Computed values

1. monoclinic AlGa<sub>3</sub>N<sub>4</sub> in Cm: DFT-r2SCAN temperature derivative of the energy gap at 300 K -0.43 meV/K, band gap ZPR -292 meV, total bandgap shift (zero-point + thermal) at 300 K -360 meV, band gap shift ΔE<sub>g</sub> at 300 K relative to 0 K -68 meV, average high-frequency dielectric constant ε<sub>∞</sub> 5.10